Calculations on intermetallic TiIrRhIn (space group I-4m2, #119) (ε_biax = -0.5% in the (001) plane) with DFT (PBEsol) yield a lowest optical phonon at the zone centre (negative if imaginary) of 139.2 cm⁻¹.
Calculations on Ag2In2Se3S (space group C2, #5) with r²SCAN+rVV10 and r²SCAN (remark: signs depend on the cell's orientation) yield a piezoelectric stress coefficient (e14) of 0.06 C/m², a piezoelectric stress coefficient (e16) of -0.25 C/m², a piezoelectric stress coefficient (e21) of -0.10 C/m², a piezoelectric stress coefficient (e22) of 0.06 C/m², a piezoelectric stress coefficient (e23) of 0.41 C/m² and a piezoelectric stress coefficient (e25) of 0.16 C/m².
With SevenNet-0 (machine-learned potential), we obtain for intermetallic Y4RuNi3 (space group I4/mmm, #139) (ε_biax = -1.5% in the (001) plane) a volume of 19.4 Å³/atom.
With DFT (r2SCAN), we obtain for a (101)-oriented surface of BaMg2F6 (barium magnesium fluoride) (space group P4/mmm, #123) (a half-occupied layer of F termination above F and MgF, from the bulk band edges) a surface ionization energy of 8.58 eV.
Calculations on CsCu2I3 (space group Cmcm) with revPBE yield a formation energy of -0.62 eV/atom.
Calculations on CaTiIr2Si (calcium titanium iridium silicide) (space group I-4m2, #119) with DFT (r2SCAN) yield a states at Fermi level with spin-orbit coupling of 0.54 per eV per atom and a cohesive energy with spin-orbit coupling of 5.68 eV/atom.
Calculations on neutral V_Al in AlMo4S8 (aluminum molybdenum sulfide) (space group F-43m, #216) (Al-rich conditions) with DFT (r2SCAN) yield a unrelaxed formation energy of 4.87 eV and a change of net moment of -3 μB.
With r²SCAN+rVV10, we obtain for Pt2RhO6 (space group C2/m) an energy above hull of 129 meV/atom, a cohesive energy of 4.56 eV/atom, a density of 9.34 g/cm³ and a formation energy with spin-orbit coupling of -0.673 eV/atom.
Calculations on LiF2H (space group R-3m, #166) (ε_biax = +4.5% in the (11-20) plane) with PET-OMAD-S (machine-learned potential) yield an energy relative to the unstrained cell of 14.35 meV/atom and a mean in-plane stress, positive in tension of 5.666 GPa.
With DFT (r2SCAN), we obtain for SmCoGe (space group Pnma) a volume of 18.5 Å³/atom.
With hybrid DFT (HSE06), we obtain for CaCuMg14O16 (space group P4/mmm) a sizes of the largest moments within atomic spheres (Cu) of 0.77 μB.
With DFT (r2SCAN), we obtain for Sr4Ru6O18Cl (space group I23, #197) a mean Bader basin volume (Sr) of 17.1 Å³, a mean Bader basin volume (Ru) of 9.9 Å³, a mean Bader basin volume (Cl) of 33.7 Å³ and a mean Bader basin volume (O) of 13.1 Å³.
With DFT (r2SCAN), we obtain for interstitial H in amorphous Nb2O5 (mean over sites) (remark: the same calculation in HSE06 failed its lab check; a learned potential made the glass) a transition level above valence band (+1/0) of 3.29 eV, a transition level above valence band (0/-1) of 3.20 eV and a transition level above valence band (+1/-1) of 3.27 eV.
With DFT (r2SCAN), we obtain for Co4AuSe8 (cobalt gold selenide) (space group F-43m, #216) (remark: metallic, and in good metals electrons carry most of the heat) a bulk over shear modulus of 4.15, a longitudinal sound speed of 3.73 km/s, a transverse sound speed of 1.59 km/s, a mean sound speed of 1.80 km/s, a Debye temperature of 199 K and a minimum lattice thermal conductivity of 0.53 W/(m K).
With hybrid DFT (HSE06), we obtain for a nearest-neighbor Mg_Hf–Ga_Hf pair in ordered Hf0.5Zr0.5O2 (space group Pc, #7) (ordered alloy phase) a binding energy (positive if they attract) (Ga_Hf(-1) + Mg_Hf(-2) → Ga_Hf–Mg_Hf(-3)) of -0.19 eV.
Calculations on AlTaGe (aluminum tantalum germanide) (space group P4/nmm, #129) with PET-OMAD-S (machine-learned potential) yield a bulk modulus of 127 GPa.
With r²SCAN with HSE06 band edges, we obtain for V_Cd in Cd2GeSiP4 (space group I-4, #82) (2c site (0, 0.5, 0.25), most favorable growth conditions for this defect) (remark: further charges may be stable) a formation energy with Fermi level at valence band top (charge -2) of 3.51 eV.
Calculations on a (116)-oriented surface of Ba3La2Te10 (barium lanthanum telluride) (space group I4/mmm, #139) with r²SCAN+rVV10 yield a work function of 4.21 eV.
Calculations on cubic Sc2O3(100) with a cubic Y2Ti2O7(100) overlayer with r²SCAN+rVV10 with HSE06 band edges yield a valence offset (film less substrate) of 0.712 eV and a conduction offset (film less substrate) of -0.472 eV.
Calculations on intermetallic ScZr4Ru (space group C2/m, #12) with DFT (r2SCAN) yield a bulk modulus of 101 GPa.
With r²SCAN with spin–orbit coupling, we obtain for MnAuTe4 (space group C2/m) a spin magnetisation of 0.26 T.
Calculations on interstitial In in In6TeO12 (space group R-3) with hybrid DFT (HSE06) (remark: further charges may be stable) yield a transition level above valence band (+3/+2) of 2.75 eV, a transition level below conduction band (+3/+2) of 0.12 eV, a transition level above valence band (+2/+1) of 2.81 eV, a transition level below conduction band (+2/+1) of 0.06 eV, a transition level above valence band (+1/0) of 2.86 eV and a transition level below conduction band (+1/0) of 0.01 eV.
With r²SCAN+U, we obtain for Cs3PuNb2O8 (cesium plutonium niobium oxide) (space group P-3m1, #164) a theoretical least direct gap of 2.05 eV and a theoretical band gap with spin-orbit coupling of 1.82 eV.
With DFT (r2SCAN), we obtain for In3NPAs (space group P3m1) a volume of 23.0 Å³/atom.